{"formula": "Y3In5O12", "sg": "#230", "xc": "r²SCAN, averaged at 300 K, over all directions", "direction-averaged hole mass [mₑ]": 4.84}
{"formula": "CaZrSi2O7", "sg": "C2", "xc": "r²SCAN+rVV10, averaged at 300 K", "direction-averaged hole mass [mₑ]": 3.73}
{"formula": "CaSnF6", "sg": "#148", "xc": "r²SCAN+rVV10, averaged at 300 K", "direction-averaged hole mass [mₑ]": 18.84}